First-principles data

At the PET-MAD-S 1.6 (machine-learned potential) level, Al4NP3 [R3m] shows a cell volume (hexagonal axes, Z = 3) of 427.9 Å³.

According to HSE06, W2IrCo [P4/mmm] has a cell volume (Z = 1) of 55.04 Å³ and a volume per atom of 13.76 Å³.

According to r²SCAN, Cs2Ge2Si2O9 [P-3] has a cell volume of 284.4 Å³, a number of atoms in the cell of 15 and a volume per atom of 18.96 Å³.

According to r²SCAN+U, CrBF6 [P-1] has a cell volume (Z = 4) of 388.8 Å³.